Compound  Space group  Functional  Result
Y3Ir2PtZn3  P-62m  r²SCAN  field gradient Vzz (Y) -3.13 ×10²¹ V/m²; field gradient's asymmetry (Y) 0.96; field gradient Vzz (Zn) -1.70 ×10²¹ V/m²; field gradient's asymmetry (Zn) 0.39; quadrupole coupling size (Zn) 5.00 MHz; highest NQR line (Zn) 1.46 MHz
Sr<sub>5</sub>Al<sub>2</sub>Si<sub>2</sub>N<sub>8</sub>  Pbcn  r²SCAN  field gradient Vzz (Al) 2.50 ×10²¹ V/m²; field gradient's asymmetry (Al) 0.56; quadrupole coupling size (Al) 8.88 MHz; highest NQR line (Al) 2.52 MHz; field gradient Vzz (Si) -3.83 ×10²¹ V/m²; field gradient's asymmetry (Si) 0.87
TcICl<sub>3</sub>  Cc  r²SCAN+rVV10  field gradient Vzz (Tc) 2.13 ×10²¹ V/m²; field gradient's asymmetry (Tc) 0.63; quadrupole coupling size (Tc) 6.63 MHz; highest NQR line (Tc) 1.07 MHz; field gradient Vzz (I) 50.7 ×10²¹ V/m²; field gradient's asymmetry (I) 0.33
nickel iron selenide Ni<sub>3</sub>FeSe<sub>4</sub>  P-43m  r²SCAN  field gradient Vzz (Ni) -0.61 ×10²¹ V/m²; field gradient's asymmetry (Ni) 0.00; quadrupole coupling size (Ni) 2.39 MHz; highest NQR line (Ni) 1.19 MHz; field gradient Vzz (Fe) 0.00 ×10²¹ V/m²; field gradient Vzz (Se) 2.46 ×10²¹ V/m²
cerium cobalt gallium germanide Ce<sub>2</sub>CoGa<sub>9</sub>Ge<sub>2</sub>  P4/nmm  r²SCAN  field gradient Vzz (Co) 0.97 ×10²¹ V/m²; field gradient's asymmetry (Co) 0.00; quadrupole coupling size (Co) 9.85 MHz; highest NQR line (Co) 2.11 MHz
Ba<sub>2</sub>V<sub>2</sub>OSe<sub>2</sub>F<sub>2</sub>  I4/mmm  r²SCAN  field gradient Vzz (Se) -2.58 ×10²¹ V/m²; field gradient's asymmetry (Se) 0.00; field gradient Vzz (F) 1.05 ×10²¹ V/m²; field gradient's asymmetry (F) 0.00
Cs3YBi2S6  C2/m  r²SCAN+rVV10  field gradient Vzz (Y) 2.67 ×10²¹ V/m²; field gradient's asymmetry (Y) 0.07; field gradient Vzz (Bi) -0.80 ×10²¹ V/m²; field gradient's asymmetry (Bi) 0.13; quadrupole coupling size (Bi) 8.20 MHz; highest NQR line (Bi) 1.36 MHz
La-Mg-Al compound La<sub>8</sub>Mg<sub>2</sub>Al  C2/m  r²SCAN  field gradient Vzz (Mg) 0.20 ×10²¹ V/m²; field gradient's asymmetry (Mg) 0.82; quadrupole coupling size (Mg) 0.948 MHz; highest NQR line (Mg) 0.258 MHz; field gradient Vzz (Al) 0.49 ×10²¹ V/m²; field gradient's asymmetry (Al) 0.90
C<sub>9</sub>H<sub>11</sub>N<sub>3</sub>O<sub>2</sub>S  Cc  r²SCAN+rVV10  field gradient Vzz (S) 21.8 ×10²¹ V/m²; field gradient's asymmetry (S) 0.61; quadrupole coupling size (S) 36.5 MHz; highest NQR line (S) 19.4 MHz
barium lanthanum sulfide Ba<sub>2</sub>La<sub>3</sub>S<sub>6</sub>  C2/m  r²SCAN+rVV10  field gradient Vzz (Ba) -6.14 ×10²¹ V/m²; field gradient's asymmetry (Ba) 0.02; quadrupole coupling size (Ba) 35.1 MHz; highest NQR line (Ba) 17.5 MHz
WPd12Al3  P4/mmm  r²SCAN  field gradient Vzz (W) 4.13 ×10²¹ V/m²; field gradient's asymmetry (W) 0.00
Ba2Ag3AuGa4  P-4m2  r²SCAN  field gradient Vzz (Ba) 0.59 ×10²¹ V/m²; quadrupole coupling size (Ba) 3.39 MHz; highest NQR line (Ba) 1.69 MHz
C<sub>19</sub>H<sub>14</sub>N<sub>4</sub>OS  P-1  r²SCAN+rVV10  field gradient Vzz (O) -18.0 ×10²¹ V/m²; field gradient's asymmetry (O) 0.23; quadrupole coupling size (O) 11.1 MHz; highest NQR line (O) 3.31 MHz; field gradient Vzz (S) -22.5 ×10²¹ V/m²; field gradient's asymmetry (S) 0.82
MnP2O7  P21/c  r²SCAN+U  field gradient Vzz (Mn) -0.82 ×10²¹ V/m²; field gradient's asymmetry (Mn) 0.97; quadrupole coupling size (Mn) 6.54 MHz; highest NQR line (Mn) 1.74 MHz
thallium calcium actinium telluride TlCa<sub>2</sub>AcTe<sub>4</sub>  P2/m  r²SCAN+rVV10  field gradient Vzz (Tl) 1.58 ×10²¹ V/m²; field gradient's asymmetry (Tl) 0.45; field gradient Vzz (Ac) -9.03 ×10²¹ V/m²; field gradient's asymmetry (Ac) 0.10
CsYCrCl6  C2  r²SCAN+U+rVV10  field gradient Vzz (Cr) -6.77 ×10²¹ V/m²; field gradient's asymmetry (Cr) 0.00; quadrupole coupling size (Cr) 24.6 MHz; highest NQR line (Cr) 12.3 MHz
Zr-Zn-Al compound Zr<sub>5</sub>Zn<sub>4</sub>Al  P4/mmm  r²SCAN  field gradient Vzz (Al) -1.67 ×10²¹ V/m²; field gradient's asymmetry (Al) 0.00; quadrupole coupling size (Al) 5.92 MHz; highest NQR line (Al) 1.78 MHz
magnesium scandium titanium sulfide Mg<sub>2</sub>ScTi<sub>3</sub>S<sub>8</sub>  R-3m  r²SCAN  field gradient Vzz (Mg) -0.40 ×10²¹ V/m²; field gradient's asymmetry (Mg) 0.00; quadrupole coupling size (Mg) 1.91 MHz; highest NQR line (Mg) 0.574 MHz; field gradient Vzz (Sc) -0.44 ×10²¹ V/m²; field gradient's asymmetry (Sc) 0.00
magnesium cadmium zinc telluride Mg<sub>2</sub>CdZn<sub>2</sub>Te<sub>5</sub>  I-4m2  r²SCAN+rVV10  field gradient Vzz (Zn) 0.92 ×10²¹ V/m²; field gradient's asymmetry (Zn) 0.24; quadrupole coupling size (Zn) 2.71 MHz; highest NQR line (Zn) 0.805 MHz
yttrium aluminum carbide YAl<sub>3</sub>C<sub>3</sub>  P6<sub>3</sub>/mmc  r²SCAN  field gradient Vzz (Y) -2.40 ×10²¹ V/m²; field gradient's asymmetry (Y) 0.00
Sc-Mg-Pd compound ScMgPd<sub>2</sub>  P4/mmm  r²SCAN  field gradient Vzz (Sc) 0.46 ×10²¹ V/m²; field gradient's asymmetry (Sc) 0.00; quadrupole coupling size (Sc) 2.46 MHz; highest NQR line (Sc) 0.528 MHz; field gradient Vzz (Mg) 0.09 ×10²¹ V/m²; field gradient's asymmetry (Mg) 0.00
thallium lead sulfide Tl<sub>2</sub>PbS<sub>2</sub>  P-3m1  r²SCAN+rVV10  field gradient Vzz (Tl) -9.87 ×10²¹ V/m²; field gradient's asymmetry (Tl) 0.00; field gradient Vzz (S) -0.60 ×10²¹ V/m²; field gradient's asymmetry (S) 0.00; quadrupole coupling size (S) 1.01 MHz
Ca-Pd-Ga compound CaPd<sub>5</sub>Ga<sub>7</sub>  Imm2  r²SCAN  field gradient Vzz (Ca) -1.04 ×10²¹ V/m²; field gradient's asymmetry (Ca) 0.84; quadrupole coupling size (Ca) 1.03 MHz; highest NQR line (Ca) 0.203 MHz
Sr-Pt-Al compound SrPtAl  Pnma  r²SCAN  field gradient Vzz (Sr) 3.03 ×10²¹ V/m²; field gradient's asymmetry (Sr) 0.56; quadrupole coupling size (Sr) 22.3 MHz; highest NQR line (Sr) 3.62 MHz; field gradient Vzz (Al) 1.48 ×10²¹ V/m²; field gradient's asymmetry (Al) 0.63
NaGdSiS<sub>4</sub>  P2<sub>1</sub>  r²SCAN  field gradient Vzz (Na) 0.26 ×10²¹ V/m²; field gradient's asymmetry (Na) 0.18; quadrupole coupling size (Na) 0.666 MHz; highest NQR line (Na) 0.335 MHz; field gradient Vzz (Gd) -7.84 ×10²¹ V/m²; field gradient's asymmetry (Gd) 0.71
Ca-Y compound CaY  R-3m  r²SCAN  field gradient Vzz (Ca) -0.96 ×10²¹ V/m²; field gradient's asymmetry (Ca) 0.00; quadrupole coupling size (Ca) 0.949 MHz; highest NQR line (Ca) 0.203 MHz; field gradient Vzz (Y) 2.02 ×10²¹ V/m²; field gradient's asymmetry (Y) 0.00
Cr<sub>2</sub>TeO<sub>6</sub>  P4<sub>2</sub>/mnm  r²SCAN+U  field gradient Vzz (Cr) 0.97 ×10²¹ V/m²; field gradient's asymmetry (Cr) 0.24; quadrupole coupling size (Cr) 3.53 MHz; highest NQR line (Cr) 1.78 MHz; field gradient Vzz (Te) -3.41 ×10²¹ V/m²; field gradient's asymmetry (Te) 0.12
SrEuGeSe4  Ama2  r²SCAN+rVV10  field gradient Vzz (Sr) -5.38 ×10²¹ V/m²; field gradient's asymmetry (Sr) 0.09; quadrupole coupling size (Sr) 39.7 MHz; highest NQR line (Sr) 6.61 MHz; field gradient Vzz (Eu) -14.0 ×10²¹ V/m²; field gradient's asymmetry (Eu) 0.16
CsMo<sub>2</sub>O<sub>2</sub>(PO<sub>4</sub>)(P<sub>2</sub>O<sub>7</sub>)  P2/c  r²SCAN+U  field gradient Vzz (Cs) -6.04 ×10²¹ V/m²; field gradient's asymmetry (Cs) 0.21; quadrupole coupling size (Cs) 0.501 MHz; highest NQR line (Cs) 0.107 MHz; field gradient Vzz (Mo) 4.08 ×10²¹ V/m²; field gradient's asymmetry (Mo) 0.56
Sc-Rh-Al compound Sc<sub>6</sub>Rh<sub>5</sub>Al<sub>7</sub>  P6<sub>3</sub>/mcm  r²SCAN  field gradient Vzz (Sc) 1.02 ×10²¹ V/m²; field gradient's asymmetry (Sc) 0.91; quadrupole coupling size (Sc) 5.45 MHz; highest NQR line (Sc) 1.06 MHz
Ca-Ag-Zn compound Ca<sub>2</sub>Ag<sub>2</sub>Zn<sub>15</sub>  R-3m  r²SCAN  field gradient Vzz (Ca) -0.05 ×10²¹ V/m²; field gradient's asymmetry (Ca) 0.00; quadrupole coupling size (Ca) 0.047 MHz; highest NQR line (Ca) 0.010 MHz; field gradient Vzz (Ag) 5.76 ×10²¹ V/m²; field gradient's asymmetry (Ag) 0.00
V-Mo-Cr compound V<sub>4</sub>Mo<sub>5</sub>Cr  P4/mmm  r²SCAN  field gradient Vzz (Cr) -1.02 ×10²¹ V/m²; field gradient's asymmetry (Cr) 0.00; quadrupole coupling size (Cr) 3.70 MHz; highest NQR line (Cr) 1.85 MHz